Task: estimate the derived from Berry phases for the Born charges (r²SCAN) result for AgV2O6 (P-1).
Answer: largest principal Born effective charge of V 6.97 e

Q: What does derived from Berry phases for the Born charges (r²SCAN+U) give for Ca2VO3 (P-3m1)?
A: The largest principal Born effective charge of V is 1.92 e.